Calculated properties

| formula | space group | system | theory | zero phonon line (electron capture at charge 0) [eV] | relaxation energy (electron capture at charge 0) [eV] | mean phonon energy (electron capture at charge 0) [meV] | lower bound on the Huang Rhys factor (electron capture at charge 0) | classical barrier to nonradiative capture (electron capture at charge 0) [eV] | emission peak if radiative (electron capture at charge 0) [eV] |
|---|---|---|---|---|---|---|---|---|---|
| beta-TaON | P21/c | C on N's site | r2SCAN with HSE06 band edges | 1.91 | 0.57 | 62 | 9.1 | 0.80 | 1.35 |